First-principles data

DFT-r2SCAN run on LaCu₂/InGaAs₂(001) Schottky junction finished: interface energy = -1.68 J/m²
DFT-r2SCAN run on CaLiGa3 (space group I-4m2) finished: elastic constant C33 = 102.4 GPa, elastic constant C44 = 36.62 GPa, Poisson's ratio (Hill average) = 0.213, longitudinal speed of sound in a polycrystal = 4.826 km/s, transverse speed of sound in a polycrystal = 2.916 km/s, elastic Debye temperature = 357.3 K
r2SCAN+U run on CdCoSnO₄ (space group Imma, #74) finished: electron density of states mass = 0.26 m_e, effective density of conduction states at 300 K = 3.3e+18 per cm³, distance to the next conduction band of its spin = 2.46 eV, hole mass = 2.5 m_e, hole density of states mass = 5.1 m_e, effective density of valence states at 300 K = 2.9e+20 per cm³
r2SCAN with HSE06 band edges run on orthorhombic LaScO3 (space group Pnma), interstitial O finished: zero phonon line (electron capture at charge 0) = 3.15 eV, relaxation energy (electron capture at charge 0) = 2.99 eV
DFT-r2SCAN run on Sc6NiSe2 (space group P-62m) finished: volume = 19.6 Å³/atom
DFT-r2SCAN run on YAg₂ScO₄ (space group P-3m1, #164) finished: r2SCAN gap without the coupling = 2.72 eV
r2SCAN+rVV10 run on Fm-3m Rh2P(110) on I-42d MgGeP2(110) finished: shortest distance across = 2.24 Å, interface dipole = 0.37 eV
r2SCAN+rVV10 run on F-43m BeTe(110) on Fd-3m Ge(110) finished: work of separation = 1.60 J/m², shortest distance across = 2.24 Å, interface dipole = -0.41 eV
DFT-HSE06 run on Sr₂ZnO₃ (space group Immm, #71) finished: lattice constant a = 3.488 Å, lattice constant b = 3.985 Å, lattice constant c = 12.99 Å, density = 5.308 g/cm³, mean distance to the nearest neighbour = 2.179 Å
DFT-r2SCAN run on LaAu₄In₃ (space group R-3m, #166) finished: permittivity at 633 nm (ε1) = -9.0, permittivity at 633 nm (ε2) = 25
DFT-r2SCAN run on Ti₆O₂N (space group Pnnm, #58) (remark: metallic, and in good metals electrons carry most of the heat) finished: bulk over shear modulus = 1.50, longitudinal sound speed = 8.61 km/s, transverse sound speed = 5.11 km/s, mean sound speed = 5.66 km/s, Debye temperature = 734 K, minimum lattice thermal conductivity = 2.0 W/(m K)
DFT-r2SCAN run on Pd₂PtB (space group Pmmn, #59) finished: quadrupole coupling size (B) = 0.528 MHz, highest NQR line (B) = 0.271 MHz
DFT-r2SCAN run on alpha-LuAlB₄ finished: resistivity times mean free path along worst axis = 34.4 ×10⁻¹⁶ Ω m²
DFT-r2SCAN run on Pd₄AgGa (space group Cmmm, #65) (remark: metallic, and in good metals electrons carry most of the heat) finished: bulk over shear modulus = 3.93, longitudinal sound speed = 4.43 km/s, transverse sound speed = 1.93 km/s, mean sound speed = 2.18 km/s, Debye temperature = 263 K, minimum lattice thermal conductivity = 0.76 W/(m K)
DFT-r2SCAN run on Ti₅ZnIn₄ (space group P4/mmm, #123) finished: mean interband ε2 from 800 to 2500 nm = 29
r2SCAN with HSE06 band edges run on Ba2TiSnO6 (space group Fm-3m), K on Ba's site (remark: further charges may be stable) finished: transition level above valence band (0/-1) = 0.46 eV, transition level below conduction band (0/-1) = 4.02 eV
r2SCAN+U run on LiCaUF8 (space group I-4) finished: elastic constant (C16) = -10.4 GPa
DFT-r2SCAN run on Sr₂NiPt₄Sb₃ (space group P-4m2, #115) finished: mean Bader charge (Sr) = 1.44 e, mean Bader charge (Ni) = 0.21 e, mean Bader charge (Pt) = -1.04 e, mean Bader charge (Sb) = 0.36 e
DFT-r2SCAN run on Mg2VIr3 (space group Cmmm) finished: resistivity times mean free path along worst axis = 80.9 ×10⁻¹⁶ Ω m²
DFT-r2SCAN run on MnAgZn₆ (space group P4/mmm, #123) finished: field gradient Vzz (Mn) = 0.74 ×10²¹ V/m², field gradient's asymmetry (Mn) = 0.00, quadrupole coupling size (Mn) = 5.94 MHz, highest NQR line (Mn) = 1.78 MHz, field gradient Vzz (Ag) = 0.40 ×10²¹ V/m², field gradient's asymmetry (Ag) = 0.00
DFT-r2SCAN run on Ni₄Pd₄Cu₅ (space group I4/m, #87) finished: resistivity times mean free path along worst axis = 14.7 ×10⁻¹⁶ Ω m², spin polarisation of current = 68 %
r2SCAN+rVV10 run on Ba2YS3 (space group C2/m) (remark: without LO-TO splitting) finished: highest zone-center phonon = 264 cm-1
r2SCAN+rVV10 run on AsSe2 (space group C2/m) finished: shear modulus = 13 GPa, Young's modulus = 34 GPa
DFT-r2SCAN run on Ba₂Cu₄SnSb₃ (space group P-4m2, #115) finished: states at Fermi level with spin-orbit coupling = 0.30 per eV per atom
DFT-r2SCAN run on RbSbB2O6 (space group Cc) finished: energy above hull = 0.0 meV/atom, cohesive energy = 5.48 eV/atom, density = 4.21 g/cm³, formation energy with spin-orbit coupling = -2.204 eV/atom
DFT-HSE06 run on Ba2UZrO6 (space group C2/m) finished: calculated least direct gap = 2.41 eV
DFT-r2SCAN run on Ca₂Zn₃Ga (space group Cm, #8) finished: states at the Fermi level = 0.38 per eV per atom
DFT-HSE06 run on Pb₃VBr₂Cl₆ (space group C2/m, #12) finished: sizes of the largest moments within atomic spheres (V) = 2.51 μB
DFT-r2SCAN run on Y₅Ni (space group C2/m, #12) finished: volume = 28.8 Å³/atom
r2SCAN+rVV10 run on cubic MoF₆ (space group Im-3m, #229), (100)-oriented surface finished: surface energy = 0.02 J/m2
DFT-PBEsol run on TiWN (space group P31m, #157) finished: lowest optical phonon at the zone centre (negative if imaginary) = 138.9 cm⁻¹, resistivity from phonons at 300 K (in the basal plane) = 46.47 μΩ cm, resistivity from phonons at 300 K (along c) = 24.32 μΩ cm, electron-phonon coupling constant λ = 0.389, electrons' mean free path at 300 K = 4.740 nm
r2SCAN+U run on ZnMn₂O₄ (space group I4₁/a, #88) finished: electrons per atom (filled shells, Zn 3d) = 9.9, band centre from the valence band top (filled shells, Zn 3d) = -5.56 eV, electrons per atom (filled shells, Mn 3d) = 4.9, band centre from the valence band top (filled shells, Mn 3d) = -3.93 eV, electrons per atom (filled shells, O 2p) = 5.2, band centre from the valence band top (filled shells, O 2p) = -4.03 eV